Simulation summary

tetragonal Hg1 Mg2 Te5 Zn2 [I4̄m2]; r2SCAN meta-GGA; cell volume V 638.4 Å³; number of formula units Z 2; volume per atom 31.92 Å³
ZrTiWS7 [P-1]; r2SCAN+rVV10; volume of the conventional unit cell 1614 Å³; number of atoms in the cell 80
orthorhombic B2 Ti1 W1 [Amm2]; r2SCAN meta-GGA; conventional cell volume (8 atoms) 81.92 Å³
triclinic Mn1 O4 Ta1 [P1̄]; r2SCANh; volume of the conventional unit cell (Z = 2) 131.3 Å³
Rb2TiCl4Br2 [I4/mmm]; SCAN0; unit cell volume (18 atoms) 519.4 Å³; volume per atom 28.86 Å³
monoclinic Ba2 In3 Pt2 [C2/m]; r2SCAN meta-GGA; volume of the unit cell 379.5 Å³; number of formula units Z 2
trigonal C4 Mo1 Si2 W1 [P3m1]; HSE06 hybrid DFT; cell volume V 90.85 Å³; number of atoms in the cell 8; volume per atom 11.36 Å³
tetragonal Co1 Cu5 Pt2 [I4/mmm]; r2SCAN meta-GGA; cell volume 200.0 Å³; number of formula units Z 2
monoclinic Ca4 Rh2 Zn3 [C2/m]; PET-OMat-S (machine-learned potential); volume of the conventional unit cell 428.9 Å³; number of formula units Z 2
PbFCl-type CaFBr; GGA-PBE (remark: doubtful: it relaxed to a cell whose proportions differ from the given one's by over 8%); conventional cell volume (6 atoms) 134.7 Å³
orthorhombic CaSiN₂ (calcium silicon nitride) [Cmce]; HSE06 hybrid DFT; volume of the conventional unit cell (Z = 8) 401.8 Å³; volume per atom 12.55 Å³
triclinic Hf1 Rh2 Ta1 [P1̄]; MS0; volume of the unit cell (8 atoms) 132.4 Å³
cubic Ag (metallic silver) [Fm3̄m]; GFN1-xTB (tight binding); cell volume V (4 atoms) 75.64 Å³
orthorhombic Co6 Cu5 Nb1 [Cmmm]; GGA-PBEsol; conventional cell volume (Z = 2) 270.9 Å³
tetragonal Fe1 Mn3 Ti4 [I4/mmm]; r2SCAN meta-GGA; cell volume 413.8 Å³; number of formula units Z 4
tetragonal C1 Ca1 Sn1 Y2 [P4/mmm]; rSCAN; volume of the conventional unit cell 118.7 Å³; number of formula units Z 1